Computed values

Q: What does PBEsol, harmonic give for TaSn2 [Fddd]?
A: The lowest Γ-point optical phonon frequency (PBEsol, negative if imaginary) is 59 cm-1, the PBEsol maximum zone-center phonon frequency without the nonanalytic term is 212 cm-1, the lowest cell-doubling zone-boundary phonon frequency from PBEsol (imaginary frequencies given as negative) is 35 cm-1, the GGA-PBEsol frequency of the leading phonon instability (negative, 0 if absent) is 0 cm-1, the maximum phonon frequency (PBEsol) is 212 cm-1 and the PBEsol mean phonon frequency ⟨ω⟩ is 121 cm-1.